Calculated properties

Crystal & Symmetry & Theory & Result \\
\hline
BiSb2 & Cm & r2SCAN+rVV10 & 6s orbital population per Bi atom (occupied states) 1.9; occupied Bi 6s band center relative to the Fermi level -11.18 eV; 6p orbital population per Bi atom (occupied states) 3.0; occupied Bi 6p band center relative to the Fermi level -3.26 eV; 5s orbital population per Sb atom (occupied states) 1.8; occupied Sb 5s band center relative to the Fermi level -9.31 eV \\
PbReO4F & C2/m & r2SCAN+rVV10 & 6s orbital population per Pb atom (occupied states) 1.9; mean energy of the filled lead 6s states measured from the valence band edge -4.38 eV; 6p orbital population per Pb atom (occupied states) 0.7; mean energy of the filled lead 6p states measured from the valence band edge -3.51 eV; 5d orbital population per Re atom (occupied states) 3.9; mean energy of the filled rhenium 5d states measured from the valence band edge -4.91 eV \\
Zr3SbS8 & R-3m & r2SCAN+rVV10 & 4d orbital population per Zr atom (occupied states) 2.6; 5s orbital population per Sb atom (occupied states) 1.6; occupied Sb 5s band center relative to the Fermi level -9.44 eV; 5p orbital population per Sb atom (occupied states) 2.3; 3p orbital population per S atom (occupied states) 4.6; occupied S 3p band center relative to the Fermi level -2.78 eV \\
Bi & Im-3m & r2SCAN+rVV10 & 6s orbital population per Bi atom (occupied states) 1.9; occupied Bi 6s band center relative to the Fermi level -10.91 eV; 6p orbital population per Bi atom (occupied states) 3.0; occupied Bi 6p band center relative to the Fermi level -2.78 eV \\